Calculated properties

BaSrAl₇Ge (space group P4mm, No. 99) was studied in PET-OMat-S (machine-learned potential), where its unit cell volume equals 228.7 Å³, its number of formula units Z equals 1 and its volume per atom equals 22.87 Å³.

cubic Laves phase YIr₂ was studied in PBE+D3, where its cell volume V (24 atoms) equals 423.8 Å³ and its volume per atom equals 17.66 Å³.

LuSi₂ (space group I4₁/amd, No. 141) was studied in GGA-PBEsol, where its conventional cell volume equals 214.5 Å³ and its number of formula units Z equals 4.

Within r²SCAN, Ru2GeSi (space group P21) is found to have a unit cell volume (8 atoms) of 109.3 Å³.

CuP₁₅ (space group P2₁/c, No. 14) was studied in HSEsol, where its volume of the unit cell (64 atoms) equals 1331 Å³.

AlInGaBAs₄ (space group Pm, No. 6) was studied in MS1, where its volume of the conventional unit cell equals 174.2 Å³ and its number of formula units Z equals 1.

Within r²SCAN, cubic Na₃PSe₄ is found to have a conventional cell volume (16 atoms) of 390.8 Å³.

Cu₃Te₂ (space group P4mm, No. 99) was studied in AM05, where its unit-cell volume (5 atoms) equals 94.35 Å³.

Within PET-OMAD-S (machine-learned potential), In₂Al₃Sb₄As (space group R3m, No. 160) is found to have a unit cell volume (hexagonal axes) of 898.4 Å³ and a number of atoms in the cell of 30.

Ba₂AuAg₃Pb₄ (space group P4̄m2, No. 115) was studied in BEEF-vdW, where its volume of the unit cell equals 309.4 Å³, its number of formula units Z equals 1 and its volume per atom equals 30.94 Å³.

Within r²SCAN, Gd₃BiO₃ (space group C2/m, No. 12) is found to have a volume of the conventional unit cell of 549.6 Å³ and a number of formula units Z of 4.

Ca₂MgPd₄P₃ (space group P4̄m2, No. 115) was studied in r²SCAN, where its volume of the unit cell equals 175.5 Å³ and its number of atoms in the cell equals 10.

SrHg (space group Pm3̄m, No. 221) was studied in PET-OMAD-S (machine-learned potential), where its volume of the conventional unit cell equals 59.97 Å³, its number of atoms in the cell equals 2 and its volume per atom equals 29.98 Å³.

Within r²SCAN, VCoB4 (space group P6/mmm) is found to have a unit cell volume (Z = 1) of 44.70 Å³ and a volume per atom of 7.450 Å³.

Within MACE-MPA-0+D3(BJ) (machine-learned potential), CaSn3Se3S (space group Pm-3m) is found to have a unit cell volume of 207.1 Å³, a number of atoms in the cell of 8 and a volume per atom of 25.89 Å³.

Within CHGNet 0.3.0 (machine-learned potential), B2 NiGa (space group Pm-3m) is found to have a cell volume V (2 atoms) of 24.66 Å³.

CeCuOS (space group P4/nmm) was studied in MACE-MPA-0 (machine-learned potential), where its unit cell volume equals 131.1 Å³ and its number of formula units Z equals 2.

Within r2SCAN+rVV10, MnCoB (space group Ima2, No. 46) is found to have a cell volume of 110.1 Å³, a number of formula units Z of 4 and a volume per atom of 9.174 Å³.

Within HSE06, BaAgSi3 (space group I4mm) is found to have a cell volume V of 208.7 Å³ and a number of formula units Z of 2.

Within r2SCAN+rVV10, CsMnCu3As2 (space group P21/m) is found to have a conventional cell volume of 277.5 Å³ and a number of atoms in the cell of 14.

Y₅Mn₂O₁₂ (space group C2/m, No. 12) was studied in GGA-PBE, where its cell volume (38 atoms) equals 484.9 Å³ and its volume per atom equals 12.76 Å³.

Ti6WCo5 (space group Immm) was studied in GGA-PBEsol, where its conventional cell volume equals 314.8 Å³ and its number of atoms in the cell equals 24.

Within GGA-PBEsol, FeNi₅ (space group P6̄2m, No. 189) is found to have a unit cell volume (Z = 1) of 63.12 Å³.

Ba2AuGe (space group Cmcm) was studied in r²SCAN, where its volume of the conventional unit cell equals 571.0 Å³ and its number of formula units Z equals 4.